First-principles data

| Formula | Symmetry | Theory | Strongest Raman line above 50 cm⁻¹ [cm⁻¹] | Scattering efficiency of the strongest Raman line above 50 cm⁻¹ [10⁻⁹ per cm and steradian] | Scattering efficiency of all the Raman lines above 50 cm⁻¹, longitudinal ones aside [10⁻⁹ per cm and steradian] | Share of the strongest Raman line in the spectrum's area [%] | Highest vibration at Γ, without the longitudinal shift [cm⁻¹] |
|---|---|---|---|---|---|---|---|
| ZnZr₆Cl₁₂ | R-3 | DFT (r2SCAN) | 257 | 31954.3 | 177083 | 18 | 328 |